Computed values

compound; symmetry; functional; result
TiCoGe; P-6m2; DFT (PBEsol); conventional cell volume (Z = 1) 39.60 Å³
SiGe; R-3m; DFT (PBEsol); "cell volume V (hexagonal axes, 12 atoms) 257.4 Å³; volume per atom 21.45 Å³"